r2SCAN+rVV10 predicts that Rb3BP2 (C2/c, monoclinic) (at 300 K) has a median free path (heat carriers) of 17 nm, a median speed (heat carriers) of 1.9 km/s and a median lifetime (heat carriers) of 8.9 ps.

r2SCAN predicts that MoPt (Pmma) (at 600 K) has a median free path (heat carriers) of 12 nm, a median speed (heat carriers) of 2.2 km/s and a median lifetime (heat carriers) of 5.8 ps.

r2SCAN predicts that Zn5TeSe4 (I-4m2, tetragonal) (at 300 K) has a median free path (heat carriers) of 110 nm, a median speed (heat carriers) of 2.2 km/s and a median lifetime (heat carriers) of 49 ps.

r2SCAN+rVV10 gives the barium gallium aluminum selenide BaGaAlSe4 (P4/nbm, tetragonal) (at 300 K) a median free path (heat carriers) of 21 nm, a median speed (heat carriers) of 1.8 km/s and a median lifetime (heat carriers) of 12 ps.